First-principles data

Crystal; Space group; System; Method; Result
VN2S6; R3; +2.25% biaxial strain in the (0001) plane, other dimensions held; r2SCAN+D3(BJ); "density of states within about 0.2 eV of the Fermi level 0.370 states/eV per atom; energy relative to the unstrained cell 8.281 meV/atom; mean in-plane stress, positive in tension 3.347 GPa"
LaC2/3C-SiC(100) Schottky junction; -; -; r²SCAN; interface energy 1.74 J/m²
ScZrIr2; P4/mmm; -; OFR2; formation energy -0.96 eV/atom
Lu3BS6; Cmc21; -; r2SCAN+D3; volume 20.0 Å³/atom